{"compound": "Mn2Fe7", "space_group": "P-3m1", "method": "DFT-r2SCAN", "interband ε2 (3 eV)": 14, "interband ε2 (5 eV)": 6.5}
{"compound": "Ru2MnGe", "space_group": "P4/mmm", "method": "DFT-r2SCAN", "interband ε2 (0.5 eV)": 43, "interband ε2 (0.75 eV)": 36, "interband ε2 (1 eV)": 21, "interband ε2 (1.25 eV)": 25, "interband ε2 (1.5 eV)": 30, "interband ε2 (2 eV)": 22}
{"compound": "TaPd9Sn2", "space_group": "P4/mmm", "method": "DFT-r2SCAN", "interband ε2 (0.5 eV)": 34, "interband ε2 (0.75 eV)": 47, "interband ε2 (1 eV)": 34, "interband ε2 (1.25 eV)": 42, "interband ε2 (1.5 eV)": 52, "interband ε2 (2 eV)": 34}
{"compound": "YCo3ZnB", "space_group": "P6/mmm", "method": "DFT-r2SCAN", "interband ε2 (3 eV)": 11, "interband ε2 (5 eV)": 7.9}
{"compound": "NiGeSe", "space_group": "Pca2_1", "method": "DFT-r2SCAN", "interband ε2 (0.5 eV)": 4.1, "interband ε2 (0.75 eV)": 8.0, "interband ε2 (1 eV)": 24, "interband ε2 (1.25 eV)": 21, "interband ε2 (1.5 eV)": 24, "interband ε2 (2 eV)": 34}
{"compound": "SrAuIn2", "space_group": "Cmcm", "method": "DFT-r2SCAN", "interband ε2 (0.5 eV)": 34, "interband ε2 (0.75 eV)": 46, "interband ε2 (1 eV)": 34, "interband ε2 (1.25 eV)": 27, "interband ε2 (1.5 eV)": 23, "interband ε2 (2 eV)": 19}
{"compound": "ScHf4Al", "space_group": "C2/m", "method": "DFT-r2SCAN", "interband ε2 (0.5 eV)": 100, "interband ε2 (0.75 eV)": 63, "interband ε2 (1 eV)": 43, "interband ε2 (1.25 eV)": 33, "interband ε2 (1.5 eV)": 28, "interband ε2 (2 eV)": 20}
{"compound": "AgAuTe2S2", "space_group": "P2/c", "method": "r²SCAN+rVV10", "interband ε2 (0.5 eV)": 2.3, "interband ε2 (0.75 eV)": 7.6, "interband ε2 (1 eV)": 18, "interband ε2 (1.25 eV)": 19, "interband ε2 (1.5 eV)": 15, "interband ε2 (2 eV)": 17}
{"compound": "Ca4BiAsN", "space_group": "Cmcm", "method": "r²SCAN+rVV10", "interband ε2 (3 eV)": 2.2, "interband ε2 (5 eV)": 9.3}
{"compound": "IrSn4", "space_group": "Ccce", "method": "DFT-r2SCAN", "interband ε2 (0.5 eV)": 40, "interband ε2 (0.75 eV)": 48, "interband ε2 (1 eV)": 36, "interband ε2 (1.25 eV)": 30, "interband ε2 (1.5 eV)": 32, "interband ε2 (2 eV)": 27}
{"compound": "Ti2SbS6", "space_group": "C2/m", "method": "r²SCAN+rVV10", "interband ε2 (3 eV)": 4.3, "interband ε2 (5 eV)": 10}
{"compound": "Ca2Rh3P2", "space_group": "C2/m", "method": "DFT-r2SCAN", "interband ε2 (3 eV)": 10, "interband ε2 (5 eV)": 5.4}
{"compound": "Pd6Ag5Sn", "space_group": "P2/m", "method": "DFT-r2SCAN", "interband ε2 (0.5 eV)": 72, "interband ε2 (0.75 eV)": 36, "interband ε2 (1 eV)": 26, "interband ε2 (1.25 eV)": 23, "interband ε2 (1.5 eV)": 21, "interband ε2 (2 eV)": 15}
{"compound": "AlSnSe2", "space_group": "I4/mcm", "method": "r²SCAN+rVV10", "interband ε2 (0.5 eV)": 17, "interband ε2 (0.75 eV)": 5.7, "interband ε2 (1 eV)": 3.7, "interband ε2 (1.25 eV)": 4.4, "interband ε2 (1.5 eV)": 1.9, "interband ε2 (2 eV)": 2.0}
{"compound": "TiSnBi", "space_group": "Fddd", "method": "DFT-r2SCAN", "interband ε2 (3 eV)": 23, "interband ε2 (5 eV)": 10}
{"compound": "La2Cu5Ge3", "space_group": "Ibam", "method": "DFT-r2SCAN", "interband ε2 (0.5 eV)": 100, "interband ε2 (0.75 eV)": 47, "interband ε2 (1 eV)": 32, "interband ε2 (1.25 eV)": 22, "interband ε2 (1.5 eV)": 15, "interband ε2 (2 eV)": 10}
{"compound": "MgIrPtGa", "space_group": "F-43m", "method": "DFT-r2SCAN", "interband ε2 (3 eV)": 11, "interband ε2 (5 eV)": 6.1}
{"compound": "Zr2AuP", "space_group": "R-3m", "method": "DFT-r2SCAN", "interband ε2 (3 eV)": 11, "interband ε2 (5 eV)": 9.5}
{"compound": "La2AuZn7", "space_group": "P-4m2", "method": "DFT-r2SCAN", "interband ε2 (0.5 eV)": 95, "interband ε2 (0.75 eV)": 48, "interband ε2 (1 eV)": 31, "interband ε2 (1.25 eV)": 26, "interband ε2 (1.5 eV)": 21, "interband ε2 (2 eV)": 13}
{"compound": "Co2ZrIn", "space_group": "Fm-3m", "method": "DFT-r2SCAN", "interband ε2 (0.5 eV)": 19, "interband ε2 (0.75 eV)": 18, "interband ε2 (1 eV)": 18, "interband ε2 (1.25 eV)": 15, "interband ε2 (1.5 eV)": 15, "interband ε2 (2 eV)": 18}
{"compound": "LaCuAl", "space_group": "Pnma", "method": "DFT-r2SCAN", "interband ε2 (0.5 eV)": 70, "interband ε2 (0.75 eV)": 40, "interband ε2 (1 eV)": 30, "interband ε2 (1.25 eV)": 26, "interband ε2 (1.5 eV)": 25, "interband ε2 (2 eV)": 23}
{"compound": "Nb6FeGa2", "space_group": "P-62m", "method": "DFT-r2SCAN", "interband ε2 (3 eV)": 19, "interband ε2 (5 eV)": 13}
{"compound": "Sr2Ag6Ga3", "space_group": "R-3c", "method": "DFT-r2SCAN", "interband ε2 (3 eV)": 11, "interband ε2 (5 eV)": 4.1}
{"compound": "La2Ni4Sn3Sb", "space_group": "P-4m2", "method": "DFT-r2SCAN", "interband ε2 (0.5 eV)": 60, "interband ε2 (0.75 eV)": 29, "interband ε2 (1 eV)": 21, "interband ε2 (1.25 eV)": 19, "interband ε2 (1.5 eV)": 16, "interband ε2 (2 eV)": 14}
{"compound": "MoCr", "space_group": "Imma", "method": "DFT-r2SCAN", "interband ε2 (0.5 eV)": 31, "interband ε2 (0.75 eV)": 23, "interband ε2 (1 eV)": 23, "interband ε2 (1.25 eV)": 31, "interband ε2 (1.5 eV)": 39, "interband ε2 (2 eV)": 44}
{"compound": "Y3Ni2Sn7", "space_group": "Cmmm", "method": "DFT-r2SCAN", "interband ε2 (3 eV)": 15, "interband ε2 (5 eV)": 8.3}
{"compound": "HfZn2Ga", "space_group": "P4/mmm", "method": "DFT-r2SCAN", "interband ε2 (3 eV)": 20, "interband ε2 (5 eV)": 11}
{"compound": "SrCu4Zn4", "space_group": "I4/m", "method": "DFT-r2SCAN", "interband ε2 (3 eV)": 5.4, "interband ε2 (5 eV)": 4.7}
{"compound": "Ta2V3B2", "space_group": "C2/m", "method": "DFT-r2SCAN", "interband ε2 (0.5 eV)": 57, "interband ε2 (0.75 eV)": 31, "interband ε2 (1 eV)": 29, "interband ε2 (1.25 eV)": 30, "interband ε2 (1.5 eV)": 26, "interband ε2 (2 eV)": 23}
{"compound": "Nb2V3B6", "space_group": "Cmmm", "method": "DFT-r2SCAN", "interband ε2 (0.5 eV)": 75, "interband ε2 (0.75 eV)": 39, "interband ε2 (1 eV)": 29, "interband ε2 (1.25 eV)": 26, "interband ε2 (1.5 eV)": 26, "interband ε2 (2 eV)": 21}
{"compound": "ScPdZn4", "space_group": "F-43m", "method": "DFT-r2SCAN", "interband ε2 (0.5 eV)": 17, "interband ε2 (0.75 eV)": 12, "interband ε2 (1 eV)": 24, "interband ε2 (1.25 eV)": 33, "interband ε2 (1.5 eV)": 38, "interband ε2 (2 eV)": 28}
{"compound": "Sc3Au2Sn3", "space_group": "P-62m", "method": "DFT-r2SCAN", "interband ε2 (0.5 eV)": 47, "interband ε2 (0.75 eV)": 61, "interband ε2 (1 eV)": 40, "interband ε2 (1.25 eV)": 25, "interband ε2 (1.5 eV)": 26, "interband ε2 (2 eV)": 20}